Mg2SnZn2Te5 (No. 44), cell parameters taken from Cd2SnZn2Te5 by DSH -> theoretical smallest valence-to-conduction band gap at the same k-point 2.218 eV
SrLaAgS3 (No. 63) by r2SCAN+rVV10 -> average Ag Bader charge 0.20 e, average Sr Bader charge 1.57 e, average La Bader charge 1.88 e, average S Bader charge -1.21 e
ZnRhTeO6 (No. 163) by DFT-r2SCAN -> ΔHf -1.09 eV per atom
Ag2AlBS4 (No. 82), n-type carriers by r2SCAN with spin–orbit coupling -> thermopower at 900 K for a doping level of 1e+18 cm⁻³ -526 μV/K, thermopower at 900 K for a doping level of 1e+19 cm⁻³ -334 μV/K, thermopower at 900 K for a doping level of 1e+20 cm⁻³ -180 μV/K, thermopower at 900 K for a doping level of 1e+21 cm⁻³ -106 μV/K
Sc6Rh7Al16 (No. 225), (111) surface, top layer 3 Al, then Rh4Al2 by DFT-r2SCAN -> work function Φ 4.44 eV
Ti4ZnGe7 (No. 119) by DFT-r2SCAN -> ΔHf -0.41 eV per atom
MgZr4N6 (No. 12) by DFT-r2SCAN -> ΔHf -1.73 eV per atom
Ba(OH)Br·2H2O (No. 129) by r2SCAN with spin–orbit coupling -> hole-band spin splitting 0.00 meV, linear-in-k valence-band spin-splitting parameter 0.00 eV Å, spin splitting ΔCB 0.00 meV, spin-splitting strength α in the conduction band 0.00 eV Å